According to DFT (r2SCAN), MgGeAs2 (magnesium germanium arsenide) (#115) has a cell volume V of 98.40 Å³ and a number of formula units Z of 1.
According to PET-OMat-S (machine-learned potential), the barium scandium sulfide Ba3Sc2S6 (#139) has a cell volume V (22 atoms) of 619.8 Å³.
According to PET-MAD-S 1.6 (machine-learned potential), TaPd (P4/nmm) has a cell volume V of 65.48 Å³ and a number of atoms in the cell of 4.
According to DFT (LDA), GeSnF4 (#129) has a cell volume V (12 atoms) of 167.7 Å³.
According to DFT (r2SCAN), Pd3InSb2 (Cmcm) has a cell volume V (Z = 4) of 487.4 Å³ and a volume per atom of 20.31 Å³.
At the HSEsol level, the lutetium germanide Lu5Ge3 (#193) shows a cell volume V (16 atoms) of 360.3 Å³.
According to DFT (PBEsol), the barium strontium tantalum oxide Ba3SrTa2O9 (#164) has a cell volume V of 231.3 Å³, a number of atoms in the cell of 15 and a volume per atom of 15.42 Å³.
According to DFT (PBEsol), the yttrium gallium selenide Y2Ga2Se (#166) has a cell volume V (hexagonal axes) of 321.6 Å³ and a number of atoms in the cell of 15.
At the PBE+U level, the cesium rubidium manganese oxide CsRbMnO2 (#19) shows a cell volume V of 571.8 Å³ and a number of formula units Z of 4.
At the PET-MAD-S 1.6 (machine-learned potential) level, KNaH2Te2 (Pm) shows a cell volume V (6 atoms) of 164.3 Å³.
At the DFT (r2SCAN) level, ZrOsTe (F-43m) shows a cell volume V (Z = 4) of 253.2 Å³.
According to DFT (LDA), SiC (silicon carbide) (#4) has a cell volume V (12 atoms) of 123.0 Å³.
According to PBE+U, the lead manganese oxide Pb4Mn2O7 (#64) has a cell volume V (52 atoms) of 846.0 Å³.
At the DFT (r2SCAN) level, Zr3FeRh2 intermetallic (#123) shows a cell volume V of 103.7 Å³ and a number of atoms in the cell of 6.
According to DFT (r2SCAN), the potassium sodium gold arsenide KNa2Au3As2 (#166) has a cell volume V (hexagonal axes, 24 atoms) of 580.9 Å³.
According to SevenNet-l3i5 (machine-learned potential), SnGe2O6 (#21) has a cell volume V (18 atoms) of 336.4 Å³.
According to MACE-MPA-0 (machine-learned potential), Hf3Ti2NbCoSb2 (#38) has a cell volume V of 344.9 Å³ and a number of atoms in the cell of 18.
According to rVV10, the lithium aluminum silicide LiAlSi (#216) has a cell volume V of 211.8 Å³, a number of formula units Z of 4 and a volume per atom of 17.65 Å³.
At the DFT (PBEsol) level, MoCoPt6 intermetallic (#123) (remark: not the ground state) shows a cell volume V (Z = 1) of 116.3 Å³.
At the DFT (PBEsol) level, Pd2NiSn4 intermetallic (#166) shows a cell volume V (hexagonal axes, Z = 3) of 417.7 Å³.
At the MACE-MPA-0 (machine-learned potential) level, the titanium niobium oxide TiNbO4 (#65) shows a cell volume V (Z = 2) of 138.3 Å³.
According to r²SCAN+D4, LiOH (lithium hydroxide) (#129) has a cell volume V (6 atoms) of 51.54 Å³.
At the DFT (PBEsol) level, Y4Au5In (P4/mmm) shows a cell volume V of 218.6 Å³, a number of formula units Z of 1 and a volume per atom of 21.86 Å³.
According to DFT (r2SCAN), RbCu(BF4)2 (#148) has a cell volume V (hexagonal axes) of 481.0 Å³ and a number of atoms in the cell of 36.
At the PET-OMat-S (machine-learned potential) level, Ge4Si3C (#8) shows a cell volume V of 306.4 Å³ and a number of formula units Z of 2.
According to r²SCAN+rVV10, Ra2SrS3 (P-3m1) has a cell volume V of 196.3 Å³ and a number of formula units Z of 1.
According to MS2, Na3WO4Cl (#129) has a cell volume V of 295.9 Å³ and a number of formula units Z of 2.
At the DFT (PBEsol) level, MgCdZnO3 (P3m1) shows a cell volume V of 64.07 Å³ and a number of atoms in the cell of 6.
At the rVV10 level, perovskite cesium calcium chloride shows a cell volume V (5 atoms) of 155.8 Å³.
At the DFT (r2SCAN) level, Al4CO4 (aluminum tetraoxycarbide) (#9) shows a cell volume V of 425.2 Å³ and a number of atoms in the cell of 36.
At the r²SCAN+U level, CaMnO3 (calcium manganite) (#63) shows a cell volume V of 206.4 Å³ and a number of atoms in the cell of 20.
According to SevenNet-l3i5+D3(BJ) (machine-learned potential), RbNbO3 (rubidium niobate) (#99) has a cell volume V of 83.57 Å³ and a number of formula units Z of 1.